| Formula | Symmetry | Method | Result |
|---|---|---|---|
| Sc3Au2Cu | P4/mmm | SevenNet-0 (machine-learned potential) | cell volume V 113.9 Å³; number of formula units Z 1 |
| LaSnSbO6 | P-31c | DFT-PBEsol | cell volume V (18 atoms) 256.2 Å³ |
| RbCr2F7 | P4/mmm | r2SCAN+U | cell volume V 149.1 Å³; number of formula units Z 1 |
| D022 VNi3 | I4/mmm | DFT-r2SCAN | cell volume V (8 atoms) 86.84 Å³; volume per atom 10.86 Å³ |
| Mg2Hg3Se5 | I-4m2 | DFT-PBEsol | cell volume V 556.3 Å³; number of formula units Z 2 |
| SnInO4 | I-4m2 | DFT-r2SCAN | cell volume V 172.8 Å³; number of atoms in the cell 12; volume per atom 14.40 Å³ |
| ZrTiNb2Si2 | P4mm | revTPSS | cell volume V 103.3 Å³; number of atoms in the cell 6 |
| Ti4CuO2 | P63/mmc | DFT-r2SCAN | cell volume V (14 atoms) 171.2 Å³ |